DFT results

formula, symmetry, method, result
OsSr2SbO6, P2_1/c, r2SCAN, unit cell volume (Z = 2) 278.4 Å³
Ga5Co6Fe, Cmmm, PBEsol, unit cell volume (24 atoms) 273.0 Å³
AlNi3Li4O8, R-3m, PBE+U, "unit cell volume (hexagonal axes, 48 atoms) 412.3 Å³"
NaAlP2Se6, C2, r2SCAN+D3(BJ), unit cell volume 482.7 Å³; number of formula units Z 2